[DFT-r2SCAN] KS2O3 [Cc]: dE_g/dP = -97.1 meV/GPa, theoretical dE_g/d ln V = 1.58 eV, theoretical slope of the minimum direct gap vs. ln(V/V_0) = 1.71 eV, inverse volume compressibility = 16.3 GPa
[DFT-r2SCAN] BaSr4Al9 [R-3m]: unscreened Drude ħω_p = 3.05 eV, minimum unscreened plasma energy over polarizations = 1.65 eV, position of the lowest plasmon resonance = 11.63 eV, solar absorptance at zero transmittance = 41 %, visible transmittance T_vis at a film thickness of 10 nm = 21 %, width of the energy range where the principal components of Re ε differ in sign = 0.00 eV
[DFT-r2SCAN] YZr2Cu [P4mm]: volume-normalised absorption cross-section of a small spherical particle in water over 400–700 nm = 18 μm²/μm³, volume-normalised absorption cross-section of a small spherical particle in water over 700–1350 nm = 4.2 μm²/μm³
[PBEsol+DMFT at 600 K with a fixed double counting, paramagnetic] Sr6Ni [Cmcm], double counting: fixed, bands: pbesol, kelvin: 600: paramagnetic DMFT band gap = 0.0 eV, m*/m_band (DMFT) = 1.07, DMFT-calculated electronic heat capacity coefficient per f.u. = 18.7 mJ/(mol K²), largest dynamically screened local magnetic moment along a single axis in the paramagnetic phase (DMFT) = 0.10 Bohr magnetons, maximum instantaneous local moment along a single axis (DMFT) = 0.90 Bohr magnetons
[DFT-r2SCAN] ordered Hf0.5Ti1.5Sn [P-6m2]: density of electronic states g(E) within roughly 0.4 eV on either side of the Fermi level = 0.757 states/eV per atom
[DFT-r2SCAN] AgAu5Bi [P4/mmm]: ⟨q_Bader⟩(Ag) = 0.31 e, ⟨q_Bader⟩(Au) = -0.19 e, ⟨q_Bader⟩(Bi) = 0.66 e
[r2SCAN+rVV10] 2H-WS2 [P63/mmc], at 300 K: upper cut-off frequency enclosing 50% of the integrated spectral thermal conductivity κ(ω) = 106 cm-1, upper cut-off frequency enclosing 90% of the integrated spectral thermal conductivity κ(ω) = 143 cm-1
[r2SCAN+rVV10] CsDy2Ag3Te5 [Cmcm]: CBM effective mass = 0.56 m_0